Simulation summary

Ti2CF2 (space group P-3m1) | r2SCAN+rVV10, harmonic, at constant volume | r2SCAN harmonic phonon heat capacity at 298 K 96.0 J/(mol K)
rock-salt AgBr | PBEsol | average linear CTE at 300 K 27.15 ppm/K | mode-averaged Grüneisen parameter at T = 300 K 2.411 | isobaric heat capacity at 300 K 52.10 J/(mol K) | entropy at 298.15 K 103.18 J/(mol K); vs measured: linear thermal expansion coefficient = 35 10⁻⁶/K (NaCl type), Grüneisen parameter = 2.28 (expansion), heat capacity = 52.4 J/(mol K) (298 K), standard entropy = 107.1 J/(mol K) (bromargyrite, 298 K)
Zn3STe2 (space group I-4m2) | PET-OMAD-S (machine-learned potential) | minimum optical phonon frequency ω_min at the Γ point (imaginary modes negative) 50.38 cm⁻¹ | average linear CTE at 300 K 9.978 ppm/K | mode-averaged Grüneisen parameter at T = 300 K 1.048 | isobaric heat capacity at 300 K 143.28 J/(mol K) | entropy at 298.15 K 224.28 J/(mol K)
BaLi4Sb2 (space group R-3m) | PBEsol, harmonic | phonon entropy at 298 K calculated with the PBEsol functional 226.8 J/(mol K) | PBEsol frequency of the softest cell-doubling mode (negative values denote imaginary modes) 31 cm⁻¹ | highest Γ-point phonon frequency without LO-TO splitting (PBEsol) 373 cm⁻¹ | average phonon frequency (PBEsol) 201 cm⁻¹ | E_ZPE from PBEsol phonons 37.4 meV per atom | top-to-bottom frequency ratio of the lowest-lying gap in the PBEsol phonon spectrum (1 when there is no gap) 1.21